Ba4BiTe2I (I4/mmm)
functional: DFT (r2SCAN)
remark: without LO-TO splitting
highest zone-center phonon: 103 cm-1

AgCu2MnS4 (I-42m), T/K = 300
functional: DFT (r2SCAN)
median free path (heat carriers): 26 nm
median speed (heat carriers): 1.8 km/s
median lifetime (heat carriers): 13 ps

UCu2P2O10 (C2/m)
functional: PBEsol+SOC
magnetic moment: 0.00 μB/atom

Ni3Ge4 (C2/m)
functional: DFT (r2SCAN)
magnetic moment: 0.00 μB/atom

Ta2V3N5 (P-6m2)
functional: DFT (r2SCAN)
formation energy: -1.31 eV/atom

TiN(100)/TlSe(211) junction
functional: r2SCAN+rVV10
shortest distance across: 2.47 Å
interface dipole: -1.61 eV

IrSbS (Pca21)
functional: DFT (r2SCAN)
field gradient Vzz (Sb): 43.1 ×10²¹ V/m²
field gradient's asymmetry (Sb): 0.06
quadrupole coupling size (Sb): 565 MHz
highest NQR line (Sb): 169 MHz
field gradient Vzz (S): 2.34 ×10²¹ V/m²
field gradient's asymmetry (S): 0.43

Ba3Sn5 (110) surface (Cmcm), outermost layer Sn, subsurface Sn and 2 Ba
functional: DFT (r2SCAN)
work function: 2.93 eV

C13H6F5NO2 (P-1)
functional: r2SCAN+rVV10
hole mass (at 9° from [110]): 7.5 m_e
hole mass (at 23° from [101]): 21 m_e
hole mass (at 24° from [10−1]): 37 m_e

YNi2Ge (R-3m)
functional: DFT (r2SCAN)
electrons per atom (filled shells, Ge 4p): 3.3
band centre from the Fermi level (filled shells, Ge 4p): -3.82 eV

Cd2BeS2Te (P3m1)
functional: DFT-PBEsol
lowest optical phonon at the zone centre (negative if imaginary): 32.03 cm⁻¹

Ti2NbCu2Zn5 (P4/mbm)
functional: DFT (r2SCAN)
volume: 14.4 Å³/atom

CaGa4O7 (C2/c), (111) surface, ending in Ca over Ga, from the bulk band edges
functional: DFT (r2SCAN)
surface electron affinity: 3.67 eV

C14H15BrO4S (P-1)
functional: DFT (r2SCAN)
r2SCAN gap without the coupling: 3.65 eV

Sr2CaPbTe4 (P2/m)
functional: hybrid DFT (HSE06)
remark: doubtful
electron effective mass: 0.38 m_e

UNiSb2 (101) surface (P4/nmm), 7.7-Å-thick slab
functional: DFT-PBEsol
surface energy: 1.17 J/m2